Computed values

| Crystal | Symmetry | Method | HSE06 migration barrier of interstitial Cu along the lowest-energy path [eV] |
|---|---|---|---|
| Y3MoO6 | R-3 | a search for hops corrected in HSE06 (with a learned potential, which alone relaxed some or all structures) | 0.946 |
| GdTa7O19 | P-6c2 | a search for hops corrected in HSE06 (with a learned potential, which alone relaxed some or all structures) | 0.95 |